First-principles data

When La2O (P4/mmm) is calculated with r2SCAN meta-GGA, the electrical resistivity due to phonon scattering at room temperature in the direction of highest conductivity (r²SCAN plus any spin-orbit coupling correction) is 52.62 uOhm cm.